Simulation summary

Task: estimate the r²SCAN+rVV10 with HSE06 band edges result for Ba on K's site in K3Na2SnP3 in Cmce (site 8f at 0 0.24 0.18) (remark: further charges may be stable).
Answer: unpaired electron count at charge +1 0.00 and unpaired electron count at charge 0 1

Task: estimate the r²SCAN+rVV10 with HSE06 band edges result for a N-on-Se substitution (NSe) in InSe₃ in No. 1 (site 1a at 0.98 0.73 0.35).
Answer: unpaired electron count at charge +1 0.00, unpaired electron count at charge 0 1 and unpaired electron count at charge -1 0.00

Task: estimate the r²SCAN+rVV10 with HSE06 band edges result for V on W's site in WOF4 in I4.
Answer: unpaired electron count at charge +1 2, unpaired electron count at charge 0 1 and unpaired electron count at charge -1 0.00

Task: estimate the r²SCAN+rVV10 with HSE06 band edges result for a Sc-on-Mg substitution (ScMg) in zinc-blende magnesium telluride.
Answer: unpaired electron count at charge +1 0.00 and unpaired electron count at charge 0 1